First-principles data

Formula & Symmetry & Method & Onset of empty d states above EC in HSE06-based G0W0 [eV] \\
\hline
Cu3SiO4 & I-42m & spin-polarised G₀W₀@HSE06 & 0.00 \\